DFT results

According to DFT-LDA, ZrMoN2 (P-3m1, #164) has a volume of the conventional unit cell (Z = 1) of 42.70 Å³ and a volume per atom of 10.68 Å³.
According to rev-vdW-DF2, rock-salt GeSe has a volume of the unit cell (Z = 4) of 179.3 Å³.
According to r2SCAN+rVV10, Ag5Au3Te4 (I41) has a unit-cell volume of 1131 Å³ and a number of atoms in the cell of 48.
According to r2SCAN meta-GGA, ZnHg4Se2Te3 (I-4m2, #119) has a unit cell volume of 633.1 Å³ and a number of formula units Z of 2.
According to r2SCAN meta-GGA, GaAl4As5 (I-4m2, #119) has a volume of the conventional unit cell of 456.9 Å³ and a number of atoms in the cell of 20.
According to r2SCAN meta-GGA, Cu4ZnAl (C2/m) has a unit-cell volume (Z = 2) of 146.6 Å³.
At the SevenNet-0 (machine-learned potential) level, Hf2AlC (R3m, #160) shows a conventional cell volume (hexagonal axes) of 202.2 Å³ and a number of formula units Z of 3.
According to r2SCAN meta-GGA, Sc3Ru2Ag (P4/mmm, #123) has a unit cell volume (Z = 1) of 105.0 Å³.